{"compound": "F-43m GaP(110) on Fd-3m MgAl2O4(110)", "method": "r2SCAN+rVV10", "ideal work of separation [J m⁻²]": 1.18, "minimum distance across the interface d_min [angstrom]": 1.93, "interface dipole barrier [eV]": 1.17}